[r²SCAN with HSE06 band edges] titanium diboride–zinc telluride (110) interface (remark: this method failed a lab check: a barrier's change between two contacts on one III–V crystal; this method failed a lab check: a barrier's change between two nitrides or other such compounds on Si or Ge): electron barrier = 1.03 eV, hole barrier = 0.929 eV
[r²SCAN with HSE06 band edges] iron monoaluminide–germanium(111) interface (remark: this method failed its lab check): electron barrier = 0.42 eV, hole barrier = 0.24 eV
[r²SCAN+rVV10 with HSE06 band edges] La2TiO5(100) (Pnma) covered by Pd20Te7(01-12) (R-3) (remark: this method failed a lab check: a barrier's change between two metals on one substrate): electron barrier = 2.22 eV, hole barrier = 2.87 eV
[r²SCAN+rVV10 with HSE06 band edges] Pm-3n Mo3Ge(110) on Immm RbO(001) (remark: this method failed a lab check: a barrier's change between two metals on one substrate): electron barrier = 2.66 eV, hole barrier = 0.84 eV
[r²SCAN+rVV10 with HSE06 band edges] La3TaO7(001) (Cmcm) covered by LaZn(100) (Pm-3m) (remark: this method failed a lab check: a barrier's change between two metals on one substrate): electron barrier = 0.64 eV, hole barrier = 4.29 eV
[r²SCAN+rVV10 with HSE06 band edges] hafnium oxide (110) (Pca2_1) covered by TmAu(110) (Pm-3m) (remark: this method failed a lab check: a barrier's change between two metals on one substrate; 4f levels left out): electron barrier = 1.63 eV, hole barrier = 4.41 eV
[r²SCAN+rVV10 with HSE06 band edges] NaTmS2(0001) (R-3m) covered by niobium-tin(111) (Pm-3n) (remark: this method failed a lab check: a barrier's change between two metals on one substrate; 4f levels left out): electron barrier = 0.38 eV, hole barrier = 2.79 eV
[r²SCAN+rVV10 with HSE06 band edges] ML MoSSe (Se side down)/titanium diselenide interface (remark: this method failed a lab check: a barrier's change between two contacts, against spectra): electron barrier = 1.682 eV, hole barrier = 0.266 eV
[r²SCAN+rVV10 with HSE06 band edges] gadolinium oxide (110) (Ia-3) covered by erbium(0001) (P6_3/mmc) (remark: this method failed a lab check: a barrier's change between two metals on one substrate; 4f levels left out): electron barrier = 0.81 eV, hole barrier = 4.58 eV
[r²SCAN+rVV10 with HSE06 band edges] monolayer PdSe2 on Pb(111) (remark: this method failed a lab check: a barrier's change between two contacts, against spectra): electron barrier = 0.681 eV, hole barrier = 1.564 eV
[r²SCAN+rVV10 with HSE06 band edges] Tl(0001) on SrO-ended SrTiO3(001) (cubic perovskite structure): electron barrier = 1.06 eV
[r²SCAN+rVV10 with HSE06 band edges] tungsten(110)/sodium tantalate (001): electron barrier = 0.24 eV
[r²SCAN+rVV10 with HSE06 band edges] Pnma NiGe(101) on P42/mnm GeO2(110) (remark: this method failed a lab check: a barrier's change between two metals on one substrate): electron barrier = 0.90 eV, hole barrier = 2.85 eV
[r²SCAN with HSE06 band edges] trinickel silicide–silicon(110) interface, with segregated Sb (remark: this method failed its lab check): electron barrier = 0.40 eV, hole barrier = 0.72 eV
[r²SCAN+rVV10 with HSE06 band edges] CsS(011) (Immm) covered by tungsten monoboride (001) (I4_1/amd) (remark: this method failed a lab check: a barrier's change between two metals on one substrate): electron barrier = 2.16 eV, hole barrier = 0.54 eV
[r²SCAN with HSE06 band edges] Au5Sn–aluminum phosphide (001) interface (remark: this method failed its lab check): electron barrier = 1.04 eV, hole barrier = 1.22 eV
[r²SCAN+rVV10 with HSE06 band edges] scandium oxysulfide (0001) (P6_3/mmc) covered by titanium carbide (100) (Fm-3m) (remark: this method failed a lab check: a barrier's change between two metals on one substrate): electron barrier = 2.05 eV, hole barrier = 1.19 eV
[r²SCAN with HSE06 band edges] copper–beryllium telluride (001) interface (remark: this method failed a lab check: a barrier's change between two contacts on one III–V crystal; this method failed a lab check: a barrier's change between two nitrides or other such compounds on Si or Ge): electron barrier = 1.77 eV, hole barrier = 0.64 eV
[r²SCAN+rVV10 with HSE06 band edges] hafnium silicate (110) (I4_1/amd) covered by Ti5Te4(110) (I4/m) (remark: this method failed a lab check: a barrier's change between two metals on one substrate): electron barrier = 1.87 eV, hole barrier = 5.42 eV
[r²SCAN+rVV10 with HSE06 band edges] ML WSi2N4/antimony(01-12) interface (remark: this method failed a lab check: a barrier's change between two contacts, against spectra): electron barrier = 1.05 eV, hole barrier = 1.65 eV
[r²SCAN with HSE06 band edges] TaPd3–zinc telluride (110) interface (remark: this method failed its lab check): electron barrier = 1.14 eV, hole barrier = 0.82 eV
[r²SCAN+rVV10 with HSE06 band edges] Ba3P2O8(0001) (R-3m) covered by actinium(100) (Fm-3m) (remark: this method failed a lab check: a barrier's change between two metals on one substrate): electron barrier = 1.77 eV, hole barrier = 5.29 eV
[r²SCAN+rVV10 with HSE06 band edges] P63mc Ru7B3(0001) on P-3m1 Ge2Sb2Te5(0001) (remark: this method failed a lab check: a barrier's change between two metals on one substrate): electron barrier = 0.15 eV, hole barrier = 0.19 eV
[r²SCAN+rVV10 with HSE06 band edges] P4/mmm FePt(101) on C2/c ZnSiO3(100) (remark: this method failed a lab check: a barrier's change between two metals on one substrate): electron barrier = 1.91 eV, hole barrier = 3.64 eV
[r²SCAN with HSE06 band edges] ZrNi–AlGaN2(10-10) interface (remark: this method failed its lab check): electron barrier = 1.48 eV, hole barrier = 2.71 eV
[r²SCAN+rVV10 with HSE06 band edges] ML gallium selenide/tantalum diselenide interface (remark: this method failed a lab check: a barrier's change between two contacts, against spectra): electron barrier = 2.06 eV, hole barrier = 0.932 eV
[r²SCAN with hybrid band edges] Si0.8Ta0.2O1.28N0.55/gallium nitride interface (remark: a learned potential made the glass; this method failed a lab check: barrier for electrons): electron barrier = 1.93 eV
[r²SCAN+rVV10 with HSE06 band edges] P213 RhSi(100) on P21/c HfO2(11-1) (remark: this method failed a lab check: a barrier's change between two metals on one substrate): electron barrier = 1.69 eV, hole barrier = 3.98 eV
[r²SCAN+rVV10 with HSE06 band edges] Pm-3n Nb3Pt(110) on P-3m1 Mg3Nb6O11(11-20) (remark: this method failed a lab check: a barrier's change between two metals on one substrate): electron barrier = 0.520 eV, hole barrier = 0.662 eV
[r²SCAN with HSE06 band edges] V3Si on Si(001), with segregated S (remark: this method failed its lab check): electron barrier = 0.44 eV, hole barrier = 0.68 eV
[r²SCAN+rVV10 with HSE06 band edges] palladium(111)/lead fluoride (110): electron barrier = 3.06 eV
[r²SCAN with HSE06 band edges] HfSi on 3C-SiC(110) (remark: this method failed its lab check): electron barrier = 0.46 eV, hole barrier = 1.76 eV